Computed values

| crystal | space group | method | result |
|---|---|---|---|
| RbNaGe2As2 | P3m1 | r2SCAN+SOC | VB spin splitting 54 meV; conduction-band spin splitting 4 meV |
| Na2Cr2O7 | P-1 | r2SCAN+SOC | VB spin splitting 0.00 meV; VB spin-splitting coefficient α 0.00 eV Å; conduction-band spin splitting 0.00 meV; k-linear conduction-band spin-splitting coefficient 0.00 eV Å |
| RbSb(AsO4)2 | P-3 | r2SCAN+SOC | VB spin splitting 0.00 meV; VB spin-splitting coefficient α 0.00 eV Å; conduction-band spin splitting 0.00 meV; k-linear conduction-band spin-splitting coefficient 0.00 eV Å |
| Cs3PaSn2S6 | C2/m | r2SCAN+SOC | VB spin splitting 0.00 meV; VB spin-splitting coefficient α 0.00 eV Å; conduction-band spin splitting 0.00 meV; k-linear conduction-band spin-splitting coefficient 0.00 eV Å |